Calculated properties

At the DFT (PBEsol) level, B_C (site 2 of 2) in ordered Hf0.5Ti1.5NbC3 (space group No. 12) (1 in 18) shows an average DOS within approximately ±0.4 eV of the Fermi level of 0.268 states/eV per atom.

According to r2SCAN meta-GGA, Be_Au in A15 AuTa3 (space group No. 223) (1 in 8) has an average DOS within approximately ±0.4 eV of the Fermi level of 0.944 states/eV per atom.

According to revTPSS, neutral Sc_Hf in Hf2ScB6 (space group No. 162) (27-atom cell) (remark: doubtful) has an average DOS within approximately ±0.4 eV of the Fermi level of 0.206 states/eV per atom.

According to r2SCAN+SOC, Cu_Rh in L12 Rh3Ti (16.7% Cu) has an average DOS within approximately ±0.4 eV of the Fermi level of 0.796 states/eV per atom.

According to SG4, neutral Cs_i in Cs2Cd2AsBi (space group No. 99) (24-atom cell) has an average DOS within approximately ±0.4 eV of the Fermi level of 0.178 states/eV per atom.

According to v2-sregTM, Cu3Pd8 (space group No. 12) has an average DOS within approximately ±0.4 eV of the Fermi level of 1.234 states/eV per atom.

At the r2SCAN+rVV10 level, Sn2Ag2Ca3As4 (space group No. 164) (+1% biaxial strain in the (0001) plane) shows an average DOS within approximately ±0.4 eV of the Fermi level of 0.134 states/eV per atom, a total energy per atom referenced to zero strain of 2.201 meV per atom and a mean in-plane normal stress in the tension-positive convention of 1.425 GPa.

According to HSE06 hybrid DFT, GaAlZn2Y (space group No. 22) has an average DOS within approximately ±0.4 eV of the Fermi level of 0.202 states/eV per atom, a Γ-point frequency of the computational cell's topmost phonon branch of 295.5 cm^-1 and an excess enthalpy over a mechanical mixture of I4/mmm YZn2Ga2 and I4/mmm YZn2Al2 of -3.208 meV per atom.